Computed values

| Compound | Symmetry | Theory | Result |
|---|---|---|---|
| cubic ZrN | - | PET-OMAD-S (machine-learned potential) | unit cell volume (8 atoms) 94.23 Å³; volume per atom 11.78 Å³ |
| L12 Cu₃Pd | Pm3̄m, #221 | DFT-r2SCAN | conventional cell volume 49.56 Å³; number of formula units Z 1 |
| tetragonal Sn₃Pb₃Ca₂ | P4̄m2, #115 | PET-OMAD-S (machine-learned potential) | volume of the unit cell 218.6 Å³; number of atoms in the cell 8; volume per atom 27.32 Å³ |
| cubic PbAg₂ | Fm3̄m, #225 | EAM (force field) | volume of the unit cell (Z = 4) 304.4 Å³ |
| orthorhombic LiC | Immm, #71 | DFT (LDA) | unit cell volume (Z = 4) 88.08 Å³ |
| hexagonal Ru₃Ta₃GeSi₂ | P6̄2m, #189 | N12 | cell volume V 132.6 Å³; number of formula units Z 1 |
| tetragonal CuRh₄Sr₂Sb₃ | P4̄m2, #115 | DFT-r2SCAN | unit cell volume (Z = 1) 209.0 Å³; volume per atom 20.90 Å³ |
| cubic GaNiV₆ | Pm3̄, #200 | DFT-PBEsol | volume of the unit cell (8 atoms) 101.6 Å³ |
| monoclinic C₈H₂₀Cl₄MoO₂ | P2₁/c, #14 | r2SCAN+rVV10 | unit cell volume 702.8 Å³; number of formula units Z 2 |
| GaTa₂C MAX phase | P6₃/mmc, #194 | DFT-PBEsol | volume of the conventional unit cell (8 atoms) 111.7 Å³ |
| tetragonal Mn₂BaSb₂ | I4/mmm, #139 | DFT-PBEsol | unit-cell volume 253.0 Å³; number of formula units Z 2 |
| cubic YbB₆ | Pm3̄m, #221 | r2SCAN+D3 | volume of the conventional unit cell (Z = 1) 68.67 Å³; volume per atom 9.810 Å³ |
| rhombohedral Ta₃C₂ | R3̄c, #167 | DFT-PBEsol | unit-cell volume (hexagonal axes) 378.1 Å³; number of formula units Z 6; volume per atom 12.60 Å³ |
| hexagonal CaRbSb | P6₃/mmc, #194 | r2SCAN+rVV10 | volume of the unit cell 199.5 Å³; number of atoms in the cell 6 |
| CuBr-IV | - | PET-MAD-S 1.6+D3(BJ) (machine-learned potential) | unit-cell volume 85.56 Å³; number of atoms in the cell 4; volume per atom 21.39 Å³ |
| Sn4S3Se | C2/m | PET-OMat-S (machine-learned potential) | unit-cell volume 410.7 Å³; number of formula units Z 2 |
| rhombohedral Sc₂STe₂ | R3̄m, #166 | r2SCAN+rVV10 | unit cell volume (hexagonal axes) 392.5 Å³; number of atoms in the cell 15 |
| rhombohedral Nb₂Ta₂HfN₅ | R3m, #160 | PET-OMat-S (machine-learned potential) | cell volume V (hexagonal axes) 332.7 Å³; number of atoms in the cell 30; volume per atom 11.09 Å³ |
| Ti2RuNiSb2 | I-42d | r2SCAN+rVV10 | conventional cell volume 431.0 Å³; number of formula units Z 4 |
| trigonal Ni₅Co₆Fe | P3m1, #156 | DFT-PBE | volume of the unit cell 131.3 Å³; number of formula units Z 1 |
| NH₄F-III | - | r2SCAN+rVV10 | unit cell volume 34.02 Å³; number of atoms in the cell 6 |
| trigonal GaAlN₂ | P3m1, #156 | MACE-MPA-0 (machine-learned potential) | volume of the unit cell 44.81 Å³; number of formula units Z 1 |
| orthorhombic ZrHfCaBaO₆ | Pmmm, #47 | SevenNet-l3i5 (machine-learned potential) | conventional cell volume 146.1 Å³; number of formula units Z 1; volume per atom 14.61 Å³ |
| monoclinic NiPdPt₂Si₄ | Pm, #6 | DFT-PBE | conventional cell volume 116.3 Å³; number of formula units Z 1 |
| monoclinic AsP₂ | C2/m, #12 | r2SCAN+rVV10 | volume of the unit cell (12 atoms) 277.4 Å³; volume per atom 23.12 Å³ |
| Sc3CdN | Pm-3m | DFT-r2SCAN | unit-cell volume (5 atoms) 88.40 Å³ |
| monoclinic MnNiF₄ | C2/c, #15 | r2SCAN+U | unit-cell volume (24 atoms) 273.8 Å³ |
| tetragonal ZnSc₂La | P4/mmm, #123 | r2SCAN+D3(BJ)-ATM | volume of the conventional unit cell (Z = 1) 97.02 Å³; volume per atom 24.26 Å³ |
| orthorhombic Mo₆W₅Ta | Immm, #71 | DFT-r2SCAN | volume of the conventional unit cell (Z = 2) 381.8 Å³; volume per atom 15.91 Å³ |
| CsCuF4 | P4/mbm | DFT-r2SCAN | cell volume 187.9 Å³; number of formula units Z 2 |
| orthorhombic YPS | Pnma, #62 | DFT-HSE06 | volume of the conventional unit cell (Z = 8) 474.0 Å³ |
| trigonal SnHfS₂Te₂ | P3m1, #156 | rVV10 | unit-cell volume 164.5 Å³; number of formula units Z 1 |